With DFT-r2SCAN, we obtain for Sr3MoN4 (C2/c) an electronic permittivity by r2SCAN of 4.83.
With DFT-r2SCAN, we obtain for Mg2HgSe3 (Cc) an electronic permittivity by r2SCAN of 5.60.
With DFT-r2SCAN, we obtain for Cu2BeGeSe4 (I-4) an electronic permittivity by r2SCAN of 10.34.
Calculations on LiCl (P6_3mc) with DFT-r2SCAN yield an electronic permittivity by r2SCAN of 2.38. In the lab, LiCl (phase not stated) shows an electronic permittivity of 2.68 (squared refractive index extrapolated from visible to infinite wavelength).